Simulation summary

We ran r2SCAN+U on Cs2CuMoF6 [Fm-3m] and found that its unit cell volume is 669.6 Å³, its number of formula units Z is 4 and its volume per atom is 16.74 Å³. We ran rVV10 on SnCdSeTe [Pm] and found that its unit cell volume (Z = 2) is 236.5 Å³. When KLiCe2O5 [I4/mcm] is calculated with r2SCAN, the unit cell volume (Z = 4) is 492.5 Å³. We ran PET-OMat-S (machine-learned potential) on ordered Ge1.5Sn1.5N4 [Pm] and found that its unit cell volume (14 atoms) is 204.7 Å³. We ran PBEsol on IrGe [Pnma] and found that its unit cell volume (8 atoms) is 123.4 Å³. We ran LDA on Pt3Cd [Pm-3m] and found that its unit cell volume (Z = 1) is 62.09 Å³. We ran PBEsol on Cd5HgSe3Te3 [Cm] and found that its unit cell volume (24 atoms) is 750.9 Å³. We ran r2SCAN on IrCu [P4/nmm] and found that its unit cell volume (Z = 2) is 52.07 Å³.